Compound	Symmetry	Method	Electron band mass [m_0]
Li<sub>2</sub>TlO(OH)	#38	r2SCAN	0.54